First-principles data

DFT-r2SCAN run on Cd5 Cu2 In1 S8 in Pm, #6 finished: theoretical density = 4.74 g/cm3, energy relative to competing phases = 42 meV atom⁻¹, E_coh = 3.11 eV atom⁻¹, electronic density of states at the Fermi level N(EF) = 0.42 per eV per atom
DFT-r2SCAN run on Y6PtSe5 in C2/m, (10-1) surface, ending in Y over Y4PtSe5 finished: E_vac − EF = 2.87 eV
DFT-r2SCAN run on La1 Ni1 Si2 in R-3m, #166 finished: elastic shear modulus = 66.6 GPa, Young's modulus = 168 GPa, lateral contraction ratio ν = 0.26, theoretical density = 5.78 g/cm3, bulk modulus of elasticity = 115 GPa, universal anisotropy index A^U = 1.5
r2SCAN+rVV10 run on LiPtH2F8 in P-1 finished: energy above the convex hull = 27 meV atom⁻¹, E_coh = 3.43 eV atom⁻¹, theoretical density = 4.54 g/cm3, formation energy per atom including spin-orbit coupling = -1.820 eV atom⁻¹
DFT-HSE06 run on Bi2 Ni1 O6 in Pnnm, #58 finished: theoretical lowest direct bandgap = 0.70 eV
HISS run on Ir3 Nb2 Ru1 in P2/m, #10 finished: density of states within about 0.4 eV of the Fermi energy = 0.276 states/eV per atom
DFT-HSE06 run on zinc-blende GaP in F-43m, N on P's site next to Te on P's site (remark: the host may rearrange around N_P–Te_P(-1)) finished: E_bind (EF at the CBM, positive = bound) = 0.76 eV
optB88-vdW run on Al3 Ti2 Zn3 in Pmmm, #47, neutral V_{Al} defect (site 2 of 3), 32-atom cell (remark: doubtful: the average over energy may be far from the value at the Fermi level itself, and can even change the other way) finished: density of states within about 0.4 eV of the Fermi energy = 0.452 states/eV per atom
r2SCAN+rVV10 run on Al1 Bi2 K2 Na1 in Ibam, #72 finished: energy above the convex hull = 0.0 meV atom⁻¹, E_coh = 2.46 eV atom⁻¹, theoretical density = 4.50 g/cm3, formation energy per atom including spin-orbit coupling = -0.472 eV atom⁻¹
DFT-r2SCAN run on P1 Ru1 S1 in P21/c, #14 finished: C46 = -24.1 GPa
HSE06+SOC run on Hf1 S5 Sr2 Zn1 in Cmc21, #36 finished: Sa (undoped, 900 K) = -803 uV/K, Seebeck coefficient along b at zero doping and T = 900 K = 826 uV/K
DFT-r2SCAN run on Ag3PtF8 in C222 finished: net magnetic moment μ = 0.08 μ_B/atom